Crystal  Symmetry  Theory  Unit cell volume [Å³]  Number of atoms in the cell
YCuP  P-62m  DFT (PBEsol)  149.4  9